rhombohedral Bi2Cs2K2Zn (R-3m); rVV10; unit cell volume (hexagonal axes, Z = 3) 1012 Å³
cubic CInPd3 (Pm-3m); DFT (PBEsol); unit cell volume (5 atoms) 71.07 Å³
CuAu-ordered GaInSb2 (P-4m2); DFT (r2SCAN); unit cell volume 128.0 Å³; number of formula units Z 1
sulvanite Cu3VS4 (P-43m); SCAN; unit cell volume (8 atoms) 153.6 Å³
tetragonal Ge2Ru2Yb (I4/mmm); DFT (r2SCAN); unit cell volume 177.1 Å³; number of atoms in the cell 10
cubic Al5O12Sc3 (Ia-3d); hybrid DFT (HSE06); unit cell volume (Z = 8) 1586 Å³; volume per atom 9.910 Å³
HfIn2Ga (I-4m2); OFR2; unit cell volume (Z = 2) 159.5 Å³; volume per atom 19.93 Å³
Cd30SnSe21S11 (Cm); r²SCAN+rVV10; unit cell volume 3428 Å³; number of atoms in the cell 126
tetragonal Nb2O8TiZr (P-42m); SevenNet-l3i5+D3(BJ) (machine-learned potential); unit cell volume (12 atoms) 128.6 Å³; volume per atom 10.72 Å³
Zn2WO5 (P21/c); DFT (r2SCAN); unit cell volume (32 atoms) 381.1 Å³
monoclinic O4Sc2Sr (P21/m); DFT (r2SCAN); unit cell volume (Z = 2) 193.5 Å³
CrBiSe2 (R-3m); DFT (PBEsol); unit cell volume (hexagonal axes, Z = 3) 284.0 Å³
orthorhombic B4Co2V (Immm); PET-OMat-S (machine-learned potential); unit cell volume 109.5 Å³; number of atoms in the cell 14
Ag2Rh2Pt5 (Imm2); mBEEF; unit cell volume 267.6 Å³; number of atoms in the cell 18
monoclinic Cd2SeTe3Zn2 (C2); r²SCAN+rVV10; unit cell volume 473.3 Å³; number of atoms in the cell 16; volume per atom 29.58 Å³
gamma-O8Pb3V2; hybrid DFT (HSE06); unit cell volume (hexagonal axes, Z = 3) 570.2 Å³